Simulation summary

At the GGA-PBEsol level, C2 Ca1 N2 S2 in C2/c shows a unit cell volume of 467.8 Å³ and a number of formula units Z of 4. At the r2SCAN meta-GGA level, Al2 Ga1 Zr1 in I4/mmm shows a unit cell volume of 139.6 Å³ and a number of formula units Z of 2. At the GGA-PBE level, rock-salt HfN in Fm-3m shows a unit cell volume (Z = 4) of 93.24 Å³ and a volume per atom of 11.65 Å³. According to r2SCAN meta-GGA, Ba1 Ni2 Sn2 in I4/mmm has a unit cell volume (Z = 2) of 234.0 Å³.